First-principles data

Ba7SrSi16 in Pm by rev-vdW-DF2 (remark: doubtful: it includes the strain energy of another functional's geometry) -> energy of mixing from BaSi2 and SrSi2 in the Pnma structure -1.434 meV/atom